Simulation summary

* Zr3Pt3Zn2Al in Amm2, orthorhombic: r²SCAN G 56.8 GPa, E-modulus 153 GPa, Poisson's ratio ν 0.34, density 10.7 g/cm^3, B 161 GPa, elastic anisotropy (universal index) 0.83
* zinc metaborate (ZnB2O4) in C2/c, monoclinic: HSE06+BSE lowest direct exciton binding energy 1.129 eV, n(589 nm) with excitonic effects 1.789; vs experimental value: ZnB2O4 (phase not stated): refractive index 1.643 (at 589 nm, least principal value)
* Sr2IrGa2 in C2/m, monoclinic: PBEsol+SOC density of states N(E) averaged over approximately EF ± 0.2 eV 0.645 states/eV per atom
* TiMo3S5Se3 in P3m1, trigonal: HSE (remark: doubtful: it includes the strain energy of another functional's geometry) ΔEf -0.70 eV/atom
* Mo3MnIr4 in Cmmm: PET-OMat-S (machine-learned potential) polycrystalline shear modulus in the Voigt-Reuss-Hill approximation 155.6 GPa, aggregate Young's modulus Y (VRH) 383.5 GPa, Poisson's ratio (Hill) 0.233, longitudinal wave speed cL in a polycrystal 5.303 km s⁻¹, S-wave velocity of the polycrystalline material 3.130 km s⁻¹, θD^el 423.1 K
* KTaO3/LaAl0.5Ga0.5O3 on SrTiO3(001): a dielectric-dependent hybrid + SOC (remark: this method failed a lab check: barrier for electrons) conduction band offset of LaAl0.5Ga0.5O3 with respect to KTaO3 1.978 eV
* ZnSiTeO6 in P-31c, trigonal: r²SCAN elastic constant C11 380 GPa, elastic constant C12 163 GPa, elastic constant C13 73.3 GPa, elastic constant C33 207 GPa, elastic constant C44 48.0 GPa, elastic constant C15 -11.2 GPa
* Ag2Cu5 in I4/mmm, tetragonal: MACE-MPA-0 (machine-learned potential) C44 60.26 GPa, Poisson's ratio (Hill) 0.372, longitudinal wave speed cL in a polycrystal 4.064 km s⁻¹, S-wave velocity of the polycrystalline material 1.835 km s⁻¹, θD^el 257.0 K
* CaPd2Zn2 in I4/mmm: HSE12s (remark: without LO-TO splitting) highest-frequency Γ mode without LO–TO splitting 181 cm-1
* type-II clathrate germanium, lithium interstitial defect, defect formation energy minimized over growth conditions: r2SCAN with HSE06 band edges defect formation energy at mid-gap 0.01 eV
* cesium tetrachloroplatinate(II) (Cs2PtCl4) in P4/mmm, tetragonal: r2SCAN+rVV10 shifted to the HSE06 gap n⊥c (λ = 589 nm) 1.77, nc(589 nm) 1.64
* MgAs2 in I4122, tetragonal, conduction electrons: HSE06 + SOC maximum S²σ/τ at room temperature 8.4 ×10¹⁰ W/(m K² s), maximum S²σ/τ at 600 K 23 ×10¹⁰ W/(m K² s), maximum S²σ/τ at 900 K 43 ×10¹⁰ W/(m K² s)
* Cu2CdSiSe3S in Cm, monoclinic: r²SCAN computed electronic band gap 0.92 eV
* B-type dysprosium sesquioxide: r2SCAN+rVV10 density 9.15 g/cm^3, energy above the convex hull of competing phases 13 meV/atom; vs experimental value: Dy2O3 (Ia-3): density 8.1 g/cm³ (X-ray density)
* ScCuGa in P-62m, hexagonal: r²SCAN 3d orbital population per Sc atom (occupied states) 1.9, scandium 3d band centre (filled states only, Fermi level at zero) -2.01 eV, 3d orbital population per Cu atom (occupied states) 9.6, copper 3d band centre (filled states only, Fermi level at zero) -3.67 eV, 4s orbital population per Ga atom (occupied states) 1.2, gallium 4s band centre (filled states only, Fermi level at zero) -6.67 eV
* Zr3Ag2Zn in P4/mmm, tetragonal: r²SCAN magnetization 0.11 T, spin polarization at EF 0.0 %